First-principles data

| crystal | symmetry | theory | result |
|---|---|---|---|
| cesium hexafluorostannate | P-3m1 | r2SCAN | cell volume V 173.3 Å³; number of atoms in the cell 9; volume per atom 19.26 Å³ |
| tungsten trioxide | P2₁/c | r2SCAN+rVV10 | conventional cell volume (16 atoms) 203.8 Å³; volume per atom 12.74 Å³ |
| Hg7O6F2 | C2 | r2SCAN+rVV10 | volume of the conventional unit cell 476.4 Å³; number of atoms in the cell 30 |
| WTaGe2Si2 | F222 | PET-OMAD-S (machine-learned potential) | unit cell volume (Z = 4) 350.3 Å³ |
| hydrogen trititanate | C2/m | rev-vdW-DF2 | volume of the conventional unit cell 559.2 Å³; number of atoms in the cell 48 |
| K₂SnO₂ | P-1 | r2SCAN+rVV10 | unit cell volume (20 atoms) 423.8 Å³ |
| Sc₂Y₂AlN₅ | C2/m | r2SCAN | conventional cell volume (20 atoms) 243.6 Å³ |
| Fe₆CN₃ | P1 | r2SCAN | unit cell volume (10 atoms) 99.80 Å³ |
| Ba2La2NbAs5 | P21/m | r2SCAN | unit-cell volume 650.2 Å³; number of atoms in the cell 20 |
| Nb₄MnCrB₄ | P4/m | rev-vdW-DF2 | volume of the unit cell 112.6 Å³; number of atoms in the cell 10; volume per atom 11.26 Å³ |
| VTa₃Si₄ | Pmm2 | LDA | unit cell volume 117.2 Å³; number of formula units Z 1; volume per atom 14.65 Å³ |
| ZrTaAg | P4/nmm | PBEsol | volume of the conventional unit cell 111.8 Å³; number of atoms in the cell 6 |
| SrAu₂GaAl | P4/nmm | r2SCAN | unit cell volume (Z = 2) 213.2 Å³; volume per atom 21.32 Å³ |
| Pb2Sn3HgTe6 | Cm | PBEsol | unit cell volume 747.6 Å³; number of formula units Z 2; volume per atom 31.15 Å³ |
| β-NiZn | Pm-3m | r2SCAN | conventional cell volume (Z = 1) 23.14 Å³; volume per atom 11.57 Å³ |
| CdSc₂Te₄ | I-4 | r2SCAN | unit cell volume (14 atoms) 524.6 Å³ |
| Ga₃Sb₂As | Imm2 | PBE+D3(BJ) | cell volume V 321.8 Å³; number of formula units Z 2; volume per atom 26.81 Å³ |
| zinc-blende gallium nitride | F-43m | PBEsol | volume of the conventional unit cell 91.06 Å³; number of atoms in the cell 8 |
| Hf4CoN2 | Cmcm | r2SCAN | unit cell volume 402.9 Å³; number of formula units Z 4 |
| Sr₂SbBr | R-3m | r2SCAN+rVV10 | unit cell volume (hexagonal axes, 12 atoms) 433.2 Å³ |
| InCoGaF6 | C2 | HSE06 | unit cell volume 297.8 Å³; number of atoms in the cell 18 |
| ScAg₅ | P-62m | HSE06 | cell volume V (6 atoms) 109.4 Å³; volume per atom 18.24 Å³ |
| ZrPt | Pm-3m | PBEsol | unit cell volume 36.41 Å³; number of atoms in the cell 2 |
| SrSc₂HfO₆ | R32 | PBEsol | unit-cell volume (hexagonal axes, Z = 3) 374.2 Å³ |
| V₂MoZrN₄ | P-6m2 | PBEsol | unit-cell volume 77.63 Å³; number of formula units Z 1 |
| Mg8S5Se2Te | P3m1 | PET-OMat-S (machine-learned potential) | unit cell volume 404.8 Å³; number of formula units Z 1 |
| Sr₃NbRu₂O₉ | Cmmm | MACE-MPA-0 (machine-learned potential) | unit cell volume (30 atoms) 391.2 Å³ |
| Rb₃KIn₄P₄H₄ | R3m | PET-OMAD-S (machine-learned potential) | conventional cell volume (hexagonal axes) 1147 Å³; number of formula units Z 3 |
| MgPbZnSnTe₄ | P2/m | SG4 | cell volume V (Z = 1) 222.4 Å³; volume per atom 27.80 Å³ |
| Y₂Cu₃Al₂ | C2/m | PET-MAD-S 1.6 (machine-learned potential) | unit cell volume 254.7 Å³; number of formula units Z 2 |
| SrCaMgPBi | Cmc2₁ | r2SCAN+D3(BJ)-ATM+SOC | conventional cell volume (Z = 4) 576.8 Å³ |
| SrBi2O6 | P-31m | PET-MAD-S 1.6+D3(BJ) (machine-learned potential) | volume of the unit cell (Z = 1) 142.3 Å³ |